First-principles data

CaCrO2 (P2/c) by GGA-PBE -> formation enthalpy -2.14 eV atom⁻¹